Simulation summary

Calculations on a neutral vanadium-site vacancy in nickel orthovanadate (Ni3V2O8) [Cmce, No. 64] (V-rich) with r2SCAN+U yield a change in total magnetic moment of -1 Bohr magnetons.
Calculations on a neutral Si-site vacancy in thortveitite-type scandium pyrosilicate (Si-rich) with r²SCAN yield a change in total magnetic moment of 0.0 Bohr magnetons.
With r2SCAN+U, we obtain for a neutral Fe-site vacancy in γ-sodium ferrite (Fe-rich) a change in total magnetic moment of 2 Bohr magnetons.
With r2SCAN+U, we obtain for a neutral O-site vacancy in Magnéli phase trivanadium pentoxide [P2/c, No. 13] (site 4g at 0.42 0.15 0.86, O-rich) a change in total magnetic moment of 2 Bohr magnetons.
Calculations on a neutral Ba-site vacancy in Ba3B6O11F2 [P2_1, No. 4] (site 2a at 0.44 0.15 0.96, Ba-rich) with r²SCAN yield a change in total magnetic moment of 0.0 Bohr magnetons.
With r²SCAN, we obtain for a neutral Si-site vacancy in β-monocalcium silicate [P-1, No. 2] (site 2i at 0.23 0.11 0.31, Si-rich) a change in total magnetic moment of 0.0 Bohr magnetons.
Calculations on a neutral Sr vacancy in Sr3Ga3Ge2SbO14 [P321] (Sr-rich) with r²SCAN yield a change in total magnetic moment of 0.0 Bohr magnetons.
With r2SCAN+U, we obtain for a neutral Sr vacancy in SrMgNiF6 [P-31c] (Sr-rich) a change in total magnetic moment of 0.0 Bohr magnetons.